Computed values

crystal & symmetry & system & functional & remark & result \\
\hline
TiSe(10$\bar{1}$0) [P6$_3$/mmc] on top of Sr$_4$As$_2$O(001) [I4/mmm] & - & - & r2SCAN+rVV10 & - & shortest distance across the interface 2.70 Å; interface dipole Δ 1.55 eV \\
ordered CuGaTe$_{0.5}$S$_{1.5}$ & C2, monoclinic & substitutional fluorine on the tellurium site (FTe) & hybrid DFT (HSE06) & - & (−/+) level relative to the valence band maximum 1.19 eV; (−/+) level's depth below the conduction band minimum 0.58 eV \\
CoSiF$_6$ & R$\bar{3}$, rhombohedral & at a temperature of 300 K & r2SCAN+U & - & frequency ω at which the normalized cumulative κ$_L$ reaches 50% 65 cm-1; frequency ω at which the normalized cumulative κ$_L$ reaches 90% 165 cm-1 \\
SrCa2YPt & P4/mmm & - & DFT (r2SCAN) & - & ε$_2$ at 3 eV excluding the intraband (Drude) term 4.4; ε$_2$ at 5 eV excluding the intraband (Drude) term 2.7 \\
ordered Hf$_{0.5}$Ti$_{0.5}$Au$_2$ & P4/mmm, tetragonal & - & r2SCAN with spin–orbit coupling & - & spin magnetisation 0.07 T \\
LaPdSi & P$\bar{6}$m2, hexagonal & - & PET-MAD-S 1.6 (machine-learned potential) & - & frequency of the lowest Γ-point optical mode (negative values denote imaginary frequencies) 99.35 cm-1 \\
BeCd$_3$S$_2$Te$_2$ & Fmm2, orthorhombic & - & DFT (PBEsol) & - & frequency of the lowest Γ-point optical mode (negative values denote imaginary frequencies) 45.29 cm-1 \\
CuVF$_4$ & P1, triclinic & - & r2SCAN+U & - & average volume per atom 12 A^3/atom \\
Hf$_2$PdS$_6$ & P$\bar{1}$, triclinic & - & SevenNet-0+D3(BJ) (machine-learned potential) & doubtful: it relaxed to a cell whose proportions differ from the given one's by over 8% & average volume per atom 19 A^3/atom \\
KAgSnCl6 & P312 & - & hybrid DFT (HSE06) & - & frequency of the lowest Γ-point optical mode (negative values denote imaginary frequencies) 23.05 cm-1 \\
V$_4$SiSb$_2$ & I4/mcm, tetragonal & - & DFT (r2SCAN) & - & Fermi-level density of states g(E$_F$) in the presence of SOC 0.63 per eV per atom \\
Tl$_2$Cd$_3$Cl$_8$ & C2/m, monoclinic & - & hybrid DFT (HSE06) & - & calculated band gap 4.5 eV \\
Cd$_4$Ge$_2$O$_7$(O$_3$) & Imm2, orthorhombic & - & DFT (r2SCAN) & - & bulk modulus 66 GPa \\
WOI3 & P42/mnm & - & hybrid DFT (HSE06) & - & size of the largest magnetic moment inside any tungsten atomic sphere 0.40 μ_B \\
La$_3$Ni$_2$PtSn$_3$ & P$\bar{6}$2m, hexagonal & - & DFT (r2SCAN) & - & elastic constant C$_{11}$ 141 GPa; elastic constant C$_{12}$ 45.9 GPa; elastic constant C$_{13}$ 73.0 GPa; elastic constant C$_{33}$ 151 GPa; elastic constant C$_{44}$ 53.5 GPa \\
C4H5NO2S2 & P212121 & - & hybrid DFT (HSE06) & - & calculated band gap 4.0 eV \\